Computed values

ScTi5In2 (Amm2); r²SCAN; electric field gradient V_zz at Sc -0.95 ×10²¹ V/m²; asymmetry parameter of the electric field gradient at Sc 0.42; Sc quadrupolar coupling constant C_Q (absolute value) 5.05 MHz; Sc NQR frequency ν_NQR (highest line) 1.06 MHz
FeIr (C2/m); r²SCAN; electric field gradient V_zz at Fe 3.55 ×10²¹ V/m²; asymmetry parameter of the electric field gradient at Fe 0.46
Rb7CuAu4O2 (Immm); r²SCAN; electric field gradient V_zz at Cu -10.9 ×10²¹ V/m²; asymmetry parameter of the electric field gradient at Cu 0.05; Cu quadrupolar coupling constant C_Q (absolute value) 57.8 MHz; Cu NQR frequency ν_NQR (highest line) 28.9 MHz; electric field gradient V_zz at O 5.33 ×10²¹ V/m²; asymmetry parameter of the electric field gradient at O 0.09
Sc3CBi (Cmmm); r²SCAN; electric field gradient V_zz at C -0.42 ×10²¹ V/m²; asymmetry parameter of the electric field gradient at C 0.35; electric field gradient V_zz at Bi -5.87 ×10²¹ V/m²; asymmetry parameter of the electric field gradient at Bi 0.09; Bi quadrupolar coupling constant C_Q (absolute value) 59.9 MHz; Bi NQR frequency ν_NQR (highest line) 9.97 MHz
Fe3Al (Pm-3n); r²SCAN; electric field gradient V_zz at Fe -5.11 ×10²¹ V/m²; asymmetry parameter of the electric field gradient at Fe 0.00; electric field gradient V_zz at Al 0.00 ×10²¹ V/m²
La2RhAg2 (C2/m); r²SCAN; electric field gradient V_zz at Rh -10.6 ×10²¹ V/m²; asymmetry parameter of the electric field gradient at Rh 0.45
Pd6AgZn5 (Immm); r²SCAN; electric field gradient V_zz at Ag -2.65 ×10²¹ V/m²; asymmetry parameter of the electric field gradient at Ag 0.12
HoAgSe2 (I41md); r²SCAN; electric field gradient V_zz at Ag 4.10 ×10²¹ V/m²; asymmetry parameter of the electric field gradient at Ag 0.37
Sr4SbP2 (I-42d); r2SCAN+rVV10; electric field gradient V_zz at Sr -3.10 ×10²¹ V/m²; asymmetry parameter of the electric field gradient at Sr 0.94; Sr quadrupolar coupling constant C_Q (absolute value) 22.8 MHz; Sr NQR frequency ν_NQR (highest line) 3.52 MHz; electric field gradient V_zz at Sb 5.29 ×10²¹ V/m²; asymmetry parameter of the electric field gradient at Sb 0.00
RbYSe4 (P4/nbm); r2SCAN+rVV10; electric field gradient V_zz at Se 54.7 ×10²¹ V/m²; asymmetry parameter of the electric field gradient at Se 0.10
Ta2RuPd (P4/mmm); r²SCAN; electric field gradient V_zz at Ta 3.89 ×10²¹ V/m²; asymmetry parameter of the electric field gradient at Ta 0.00; Ta quadrupolar coupling constant C_Q (absolute value) 298 MHz; Ta NQR frequency ν_NQR (highest line) 63.8 MHz; electric field gradient V_zz at Ru 5.14 ×10²¹ V/m²; asymmetry parameter of the electric field gradient at Ru 0.00
Ca3WN3 (Cmcm); r²SCAN; electric field gradient V_zz at W 62.4 ×10²¹ V/m²; asymmetry parameter of the electric field gradient at W 0.66
Ca5PtAg2 (Pbam); r²SCAN; electric field gradient V_zz at Ag -1.60 ×10²¹ V/m²; asymmetry parameter of the electric field gradient at Ag 0.66
Ti3SnO (Cmcm); r²SCAN; electric field gradient V_zz at Sn 18.9 ×10²¹ V/m²; asymmetry parameter of the electric field gradient at Sn 0.26; electric field gradient V_zz at O -1.36 ×10²¹ V/m²; asymmetry parameter of the electric field gradient at O 0.38; O quadrupolar coupling constant C_Q (absolute value) 0.841 MHz; O NQR frequency ν_NQR (highest line) 0.246 MHz
BaHfF6 (Cmme); r²SCAN; electric field gradient V_zz at Ba 9.55 ×10²¹ V/m²; asymmetry parameter of the electric field gradient at Ba 0.80; Ba quadrupolar coupling constant C_Q (absolute value) 54.5 MHz; Ba NQR frequency ν_NQR (highest line) 30.0 MHz; electric field gradient V_zz at Hf 20.5 ×10²¹ V/m²; asymmetry parameter of the electric field gradient at Hf 0.51
SrMgAg2 (P63/mmc); r²SCAN; electric field gradient V_zz at Sr -4.30 ×10²¹ V/m²; asymmetry parameter of the electric field gradient at Sr 0.00; Sr quadrupolar coupling constant C_Q (absolute value) 31.7 MHz; Sr NQR frequency ν_NQR (highest line) 5.29 MHz; electric field gradient V_zz at Mg 2.23 ×10²¹ V/m²; asymmetry parameter of the electric field gradient at Mg 0.00